Simulation summary

PuBi2K3Te6 [C2/m] by r²SCAN+rVV10 → net magnetic moment 0.00 μB per formula unit
TaV2In2C2 [P-3m1] by PBEsol → magnetic moment per formula unit 0.00 μB